Calculated properties

Cs(C2HO4)(C2H2O4)·2H2O (space group P-1), (100) surface, ending in H (out of CsH2) over HO, from the bulk band edges by HSE06 hybrid DFT → surface EA 2.31 eV